When Y₈SiSe₃S₄ (R3̄m) is calculated with DFT-r2SCAN, the elastic stiffness C11 is 151 GPa, the elastic stiffness C12 is 45.0 GPa, the elastic stiffness C13 is 62.9 GPa, the elastic stiffness C33 is 136 GPa, the elastic stiffness C44 is 71.9 GPa and the elastic stiffness C14 is -26.1 GPa. We ran r²SCAN+rVV10 on trigonal MgO₂H₂ (0001)/trigonal BaMg₂Bi₂ (0001), coincidence cell 2 and found that its W_sep is 0.505 J m⁻², its minimum distance across the interface d_min is 2.07 Å and its interface dipole barrier is -2.55 eV.